Within LDA, Se incorporated on the S sublattice (Se_{S}) (site 1 of 3) in wurtzstannite CZTS (1 in 16) is found to have a calculated widest gap near the Fermi level of 0.487 eV and a calculated gap between filled and empty levels of 0.025 eV. Within mBEEF, Ba4BO7 (space group P1) (close pair) is found to have a calculated widest gap near the Fermi level of 1.996 eV and a calculated gap between filled and empty levels of 0.488 eV. Ga incorporated on the Cd sublattice (Ga_{Cd}) (site 2 of 5) in Cd5ZnS3Te3 (space group Cm) (1 in 15) was studied in HSE06, where its calculated widest gap near the Fermi level equals 1.111 eV and its calculated gap between filled and empty levels equals 0.000 eV. KCdN3O6 (space group R3) was studied in DD-RSH-CAM, where its calculated widest gap near the Fermi level equals 7.138 eV and its calculated gap between filled and empty levels equals 7.138 eV. Within r2SCAN+D3(BJ), LiOH (space group P4/nmm) is found to have a calculated widest gap near the Fermi level of 5.040 eV and a calculated gap between filled and empty levels of 5.040 eV. Within HSE06, KAgC2 (space group P4/mmm) is found to have a calculated widest gap near the Fermi level of 3.319 eV and a calculated gap between filled and empty levels of 3.319 eV. Within CAM-B3LYP, neutral antisite P on the As sublattice (P_{As}) (next to 4 In) in ordered In0.875Ga0.125P0.5As0.5 (space group Pmm2) (32-atom cell) is found to have a calculated widest gap near the Fermi level of 3.463 eV and a calculated gap between filled and empty levels of 3.463 eV. Ge incorporated on the vanadium sublattice (Ge_{V}) in aluminum vanadate (space group C2/m) (1 in 6) was studied in HSE06 (remark: doubtful), where its calculated widest gap near the Fermi level equals 2.364 eV.